Formula & Symmetry & Method & Result \\
\hline
hexagonal Laves phase zirconium dialuminide & - & r²SCAN & cell volume V (Z = 4) 211.0 Å³ \\
BaMg2(AsO4)2 & R-3 & r²SCAN & cell volume V (hexagonal axes) 507.8 Å³; number of atoms in the cell 39 \\
MnIr2Al4 & R-3m & vdW-DF-cx & cell volume V (hexagonal axes, 21 atoms) 310.8 Å³ \\
Ti3Ta3Al2C4 & P-3m1 & rev-vdW-DF2 & cell volume V 155.2 Å³; number of formula units Z 1 \\
B2 RhIn & - & revPBE & cell volume V 35.08 Å³; number of atoms in the cell 2 \\
LaPt & Cmcm & r²SCAN+rVV10 & cell volume V 199.1 Å³; number of atoms in the cell 8 \\
SrCa2LaNi & P4/mmm & OFR2 & cell volume V (Z = 1) 176.7 Å³ \\
Y2CrO6 & P-1 & r²SCAN & cell volume V 454.7 Å³; number of formula units Z 4 \\
V2Fe2PtNi3 & I4mm & GGA-PBEsol & cell volume V 187.4 Å³; number of atoms in the cell 16 \\
Zr4ZnGeC2 & P-6m2 & GGA-PBEsol & cell volume V (8 atoms) 131.1 Å³ \\
CoIn & Pm-3m & AM05 & cell volume V 29.28 Å³; number of formula units Z 1; volume per atom 14.64 Å³ \\
Rb2NaScF6 & Fm-3m & r²SCAN & cell volume V 629.6 Å³; number of formula units Z 4; volume per atom 15.74 Å³ \\
KSnIBr2 & Pnma & r²SCAN & cell volume V 760.8 Å³; number of formula units Z 4 \\
CsScSeTe & R3m & r²SCAN & cell volume V (hexagonal axes, 12 atoms) 392.8 Å³ \\
Si5C3 & P-43m & BLYP & cell volume V 107.3 Å³; number of atoms in the cell 8 \\
NaIn(TeO3)2 & Pbca & optB88-vdW & cell volume V (Z = 8) 1218 Å³ \\
strontianite (SrCO3) & Pnma & GGA-PBEsol & cell volume V (20 atoms) 254.4 Å³; volume per atom 12.72 Å³ \\
Mg3Hg2ZnTe6 & P3m1 & DFT-LDA & cell volume V 391.5 Å³; number of atoms in the cell 12 \\
MgGePb2N4 & I-4 & PET-MAD-S 1.6 (machine-learned potential) & cell volume V (Z = 2) 244.4 Å³; volume per atom 15.27 Å³ \\
LiYO2 & P4/nmm & r²SCAN & cell volume V 98.72 Å³; number of formula units Z 2; volume per atom 12.34 Å³ \\
Zn2TeSe & P-4m2 & Stillinger-Weber (force field) & cell volume V 102.6 Å³; number of formula units Z 1 \\
SrZnSnSe4 & Ama2 & r²SCAN+rVV10 & cell volume V (28 atoms) 775.6 Å³ \\
MoIr7 & Fm-3m & r²SCAN & cell volume V 457.9 Å³; number of formula units Z 4; volume per atom 14.31 Å³ \\
Hf2BeC2 & R3m & r²SCAN & cell volume V (hexagonal axes, 15 atoms) 165.8 Å³ \\